Computed values

We ran PBEsol on ZrPd<sub>2</sub>NiSi<sub>4</sub> (space group #6) and found that its calculated band gap is 0.00 eV.